With Meep, on r²SCAN, we obtain for TiTa2W2N3 (I4/mmm) a contrast of the mask's dense lines of 95.3 % and a mask's difference in best focus between two pitches of 5.0 nm.
Calculations on Pb3Sn (P-4m2) with Meep, on r²SCAN yield a contrast of the mask's dense lines of 94.1 % and a mask's difference in best focus between two pitches of 18.0 nm.